crystal  symmetry  case  functional  remark  result  measured
CaMgSn  No. 62  -  HSE06 + spin-orbit coupling  -  undoped Seebeck coefficient (c, 300 K) -81 μV/K; undoped Seebeck coefficient (c, 600 K) -79 μV/K; undoped Seebeck coefficient (c, 900 K) -65 μV/K  -
LaY₃Ag₄  No. 123  -  r2SCAN meta-GGA  -  states at the Fermi level per eV per atom of its element (La 5d) 1.16; states at the Fermi level per eV per atom of its element (La 4f) 0.11; states at the Fermi level per eV per atom of its element (Y 4d) 0.80; states at the Fermi level per eV per atom of its element (Ag 4d) 0.059  -
SrAlGeH  No. 156  absolute temperature 600 K  r2SCAN meta-GGA  -  frequency below which heat is carried in 100 nm grains (50%) 79 cm-1; frequency below which heat is carried in 100 nm grains (90%) 142 cm-1  -
ordered Cd₀.₄Hg₀.₂Zn₀.₄S  No. 8  -  r2SCAN meta-GGA  -  calculated widest gap near the Fermi level 1.358 eV; calculated gap between filled and empty levels 1.358 eV  -
BaAl₂Te₄  No. 125  missing barium atom  HSE06 hybrid DFT  -  transition level above valence band (0/-2) 0.54 eV; transition level below conduction band (0/-2) 1.71 eV  -
IrTe2Br  R3m  -  r²SCAN + spin-orbit coupling  -  valence spin splitting 0.00 meV; conduction spin splitting 60 meV; conduction spin splitting coefficient α 0.47 eV Å  -
AgAu₃  No. 194  -  r2SCAN meta-GGA  -  unscreened plasma energy of free electrons 7.73 eV; least unscreened plasma energy over polarisations 7.40 eV; lowest plasmon 22.42 eV; plasmonic quality −ε1/ε2 at 633 nm 3.7; sunlight absorbed by an opaque piece 19 %; daylight through a 10 nm film 54 %  -
Ba₄PtZn₃  No. 25  -  r2SCAN meta-GGA  -  states at Fermi level with spin-orbit coupling 0.86 per eV per atom  -
Ni₂Si  No. 189  -  r2SCAN meta-GGA  -  interband ε2 (0.5 eV) 30; interband ε2 (0.75 eV) 38; interband ε2 (1 eV) 41; interband ε2 (1.25 eV) 27; interband ε2 (1.5 eV) 23; interband ε2 (2 eV) 20  -
T′-La₂CuO₄  -  -  r2SCAN meta-GGA  -  specific heat at 300 K 0.376 J/(g K)  -
SrZrO₃  No. 62  interstitial oxygen  r²SCAN with HSE06 band edges  -  transition level below conduction band (+2/+1) 4.99 eV; transition level above valence band (+1/0) 0.80 eV; transition level below conduction band (+1/0) 4.51 eV; transition level above valence band (0/-2) 2.70 eV; transition level below conduction band (0/-2) 2.61 eV  -
α-Zn₃(PO₄)₂  -  -  r2SCAN meta-GGA  -  energy above hull 0.0 meV/atom; cohesive energy 4.74 eV/atom; density 3.83 g/cm³  density 3.83 g/cm³ (monoclinic)
CsCl-type TiFe(110) slab  -  spin polarisation off  r2SCAN meta-GGA  -  work function 4.52 eV  -
AgHg₂InTe₄  No. 121  absolute temperature 300 K  r²SCAN+rVV10  -  frequency below which heat is carried (50%) 19 cm-1; frequency below which heat is carried (90%) 75 cm-1  -
Al₇BN₈  No. 8  arsenic interstitial  DD-RSH-CAM  -  transition level above valence band (+1/0) 3.36 eV; transition level below conduction band (+1/0) 2.60 eV  -
Lu2FeB6  Pbam  -  r2SCAN meta-GGA  metallic, and in good metals electrons carry most of the heat  bulk over shear modulus 1.05; longitudinal sound speed 7.32 km/s; transverse sound speed 4.74 km/s; mean sound speed 5.20 km/s; Debye temperature 727 K; minimum lattice thermal conductivity 2.1 W/(m K)  -
Hf₆RuSb₂  No. 189  -  r2SCAN meta-GGA  -  reflectance (450 nm) 47 %; reflectance (550 nm) 51 %; reflectance (633 nm) 53 %; reflectance (650 nm) 53 %  -
Ba4ZnAu  P4/mmm  -  r²SCAN+D4+SOC  -  density of states within about 0.4 eV of the Fermi level 1.193 states/eV per atom  -
BaAsSe₂  No. 5  -  r²SCAN and r²SCAN+rVV10  signs depend on the cell's orientation  Pockels coefficient (r12) 0.63 pm/V; Pockels coefficient (r63) 0.36 pm/V  -
CuAl  No. 141  -  r2SCAN meta-GGA  -  colour CIELAB (L*) 89; colour CIELAB (a*) 1; colour CIELAB (b*) 7; colour CIELAB (C*) 7  -
Na₂PbI₄  No. 65  -  MS2  -  calculated band gap 3.06 eV  -
Ba₄In₃  No. 15  -  r2SCAN meta-GGA  -  states at the Fermi level per eV per atom of its element (Ba 5d) 0.77; states at the Fermi level per eV per atom of its element (In 5s) 0.040; states at the Fermi level per eV per atom of its element (In 5p) 0.74  -
Cu₃In₃SiSe₈  No. 81  -  r²SCAN+rVV10  -  mean electron effective mass 0.13 electron masses  -
InGeTe  No. 166  -  Boltzmann equation in r²SCAN+rVV10  -  mean width of the phonons, as a share of their frequency, at 300 K by the Boltzmann equation in r2SCAN 0.56 %  -